Calculated properties

Q: What does r2SCAN give for Zn2Pd8V (C2/m)?
A: The energy above hull is 42 meV/atom, the cohesive energy is 4.01 eV/atom, the states at Fermi level is 0.60 per eV per atom, the unenhanced Sommerfeld coefficient is 15.5 mJ/(mol K²) and the density is 10.73 g/cm³.

Q: What does r2SCAN give for AlAgCuMg (F-43m)?
A: The energy above hull is 84 meV/atom, the cohesive energy is 3.16 eV/atom, the states at Fermi level is 0.20 per eV per atom, the unenhanced Sommerfeld coefficient is 1.88 mJ/(mol K²) and the density is 6.01 g/cm³.

Q: What does r2SCAN give for CaGe (Cmcm)?
A: The energy above hull is 0.0 meV/atom, the cohesive energy is 3.74 eV/atom, the states at Fermi level is 0.34 per eV per atom, the unenhanced Sommerfeld coefficient is 1.60 mJ/(mol K²) and the density is 3.80 g/cm³.

Q: What does r2SCAN give for Ga2Zn2Ag7 (Imm2)?
A: The energy above hull is 52 meV/atom, the cohesive energy is 2.59 eV/atom, the states at Fermi level is 0.25 per eV per atom, the unenhanced Sommerfeld coefficient is 6.6 mJ/(mol K²) and the density is 9.28 g/cm³.

Q: What does r2SCAN give for Au2PtHf (Pmmn)?
A: The energy above hull is 21 meV/atom, the cohesive energy is 5.44 eV/atom, the states at Fermi level is 0.38 per eV per atom, the unenhanced Sommerfeld coefficient is 3.64 mJ/(mol K²), the density is 18.35 g/cm³ and the formation energy with spin-orbit coupling is -0.724 eV/atom.

Task: estimate the r2SCAN result for RhYGe (P-62m).
Answer: energy above hull 30 meV/atom, cohesive energy 5.50 eV/atom, states at Fermi level 0.30 per eV per atom, unenhanced Sommerfeld coefficient 2.16 mJ/(mol K²) and density 7.91 g/cm³

Q: What does r2SCAN give for In5Ni2Ca3 (P4/mbm)?
A: The energy above hull is 28 meV/atom, the cohesive energy is 3.20 eV/atom, the states at Fermi level is 0.45 per eV per atom, the unenhanced Sommerfeld coefficient is 10.7 mJ/(mol K²) and the density is 5.97 g/cm³.

Task: estimate the r2SCAN result for CrTaB2 (Amm2).
Answer: energy above hull 80 meV/atom, cohesive energy 6.53 eV/atom, states at Fermi level 0.52 per eV per atom, unenhanced Sommerfeld coefficient 4.92 mJ/(mol K²), density 10.77 g/cm³ and formation energy with spin-orbit coupling -0.575 eV/atom

Q: What does r2SCAN give for CuSeS (Pmn21)?
A: The energy above hull is 50 meV/atom, the cohesive energy is 3.27 eV/atom, the states at Fermi level is 0.45 per eV per atom, the unenhanced Sommerfeld coefficient is 3.15 mJ/(mol K²) and the density is 5.39 g/cm³.

Q: What does r2SCAN give for ordered Hf0.5Zr2.5Si2 (P4/m)?
A: The energy above hull is 0.0 meV/atom, the cohesive energy is 6.27 eV/atom, the states at Fermi level is 0.72 per eV per atom, the unenhanced Sommerfeld coefficient is 8.50 mJ/(mol K²), the density is 6.67 g/cm³ and the formation energy with spin-orbit coupling is -0.920 eV/atom.

Q: What does r2SCAN give for FeW3B3 (Cmcm)?
A: The energy above hull is 5 meV/atom, the cohesive energy is 7.11 eV/atom, the states at Fermi level is 0.37 per eV per atom, the unenhanced Sommerfeld coefficient is 6.02 mJ/(mol K²), the density is 14.69 g/cm³ and the formation energy with spin-orbit coupling is -0.358 eV/atom.

Task: estimate the r2SCAN+U+rVV10 result for Mn2Rb3I8 (R-3m).
Answer: energy above hull 82 meV/atom, states at Fermi level 0.53 per eV per atom, unenhanced Sommerfeld coefficient 16.1 mJ/(mol K²), density 4.02 g/cm³ and formation energy with spin-orbit coupling -1.104 eV/atom